Computed values

a-C₇₈N₁₀Si₁₂ (2.851 g/cm3) | r2SCAN+rVV10 (remark: a learned potential made the glass; the alloy has partly unmixed; this method failed its lab check; its conductivities tend to be low) | κAF(300 K): 1.65 W/mK | thermal diffusivity D at T = 300 K: 0.812 mm²/s
a-In₂O₃–Ga₂O₃–MgO (62.8 mol% In₂O₃, 14.2 mol% Ga₂O₃, 23 mol% MgO) | r2SCAN+rVV10 (remark: a learned potential made the glass; this method failed its lab check; its conductivities tend to be low) | κAF(300 K): 0.795 W/mK | thermal diffusivity D at T = 300 K: 0.313 mm²/s
a-Ge₈Sb₅₆S₃₆ (at.%) | r2SCAN+rVV10 (remark: a learned potential made the glass; this method failed its lab check; its conductivities tend to be low) | κAF(300 K): 0.164 W/mK | thermal diffusivity D at T = 300 K: 0.121 mm²/s
a-Ge₅Sb₂₇Se₆₈ (at.%) | r2SCAN+rVV10 (remark: a learned potential made the glass; this method failed its lab check; its conductivities tend to be low) | κAF(300 K): 0.155 W/mK | thermal diffusivity D at T = 300 K: 0.117 mm²/s
a-As₂₈Sb₃₆Se₃₆ (at.%) | r2SCAN+rVV10 (remark: a learned potential made the glass; this method failed its lab check; its conductivities tend to be low) | κAF(300 K): 0.167 W/mK | thermal diffusivity D at T = 300 K: 0.122 mm²/s
a-Ge₁₃Se₅₇S₃₀ (at.%) | r2SCAN+rVV10 (remark: a learned potential made the glass; this method failed its lab check; its conductivities tend to be low) | κAF(300 K): 0.126 W/mK | thermal diffusivity D at T = 300 K: 0.0975 mm²/s
a-Al₂O₃–ZrO₂–SiO₂–Li₂O (61.3 mol% Al₂O₃, 16.8 mol% ZrO₂, 15.1 mol% SiO₂, 6.7 mol% Li₂O) | r2SCAN+rVV10 (remark: a learned potential made the glass; this method failed its lab check; its conductivities tend to be low) | κAF(300 K): 1.28 W/mK | thermal diffusivity D at T = 300 K: 0.532 mm²/s
a-Ge₄₄As₈Te₁₇Se₃₁ (at.%) | r2SCAN+rVV10 (remark: a learned potential made the glass; this method failed its lab check; its conductivities tend to be low) | κAF(300 K): 0.182 W/mK | thermal diffusivity D at T = 300 K: 0.128 mm²/s
a-Ge₃₄As₂₆Se₄₀ (at.%) | r2SCAN+rVV10 (remark: a learned potential made the glass; this method failed its lab check; its conductivities tend to be low) | κAF(300 K): 0.181 W/mK | thermal diffusivity D at T = 300 K: 0.124 mm²/s
amorphous Hf56La23Al21 oxide | r2SCAN+rVV10 (remark: a learned potential made the glass; this method failed its lab check; its conductivities tend to be low) | κAF(300 K): 0.791 W/mK | thermal diffusivity D at T = 300 K: 0.329 mm²/s
a-N₃₅Si₆₅ (2.403 g/cm3) | r2SCAN+rVV10 (remark: a learned potential made the glass; this method failed its lab check; its conductivities tend to be low) | κAF(300 K): 0.851 W/mK | thermal diffusivity D at T = 300 K: 0.489 mm²/s
amorphous Al60La33Mg7 oxynitride with 21% N | r2SCAN+rVV10 (remark: a learned potential made the glass; this method failed its lab check; its conductivities tend to be low) | κAF(300 K): 0.881 W/mK | thermal diffusivity D at T = 300 K: 0.400 mm²/s
a-Ga₂O₃–In₂O₃–SnO₂–ZnO (22.1 mol% Ga₂O₃, 20.7 mol% In₂O₃, 30 mol% SnO₂, 27.1 mol% ZnO) | r2SCAN+rVV10 (remark: a learned potential made the glass; this method failed its lab check; its conductivities tend to be low) | κAF(300 K): 0.788 W/mK | thermal diffusivity D at T = 300 K: 0.309 mm²/s
a-Ge₃₅Te₁₇Se₄₈ (at.%) | r2SCAN+rVV10 (remark: a learned potential made the glass; this method failed its lab check; its conductivities tend to be low) | κAF(300 K): 0.152 W/mK | thermal diffusivity D at T = 300 K: 0.119 mm²/s
a-In₂O₃-SnO₂-Ga₂O₃ (molar ratio 29.3:57.1:13.6) | r2SCAN+rVV10 (remark: a learned potential made the glass; this method failed its lab check; its conductivities tend to be low) | κAF(300 K): 0.791 W/mK | thermal diffusivity D at T = 300 K: 0.319 mm²/s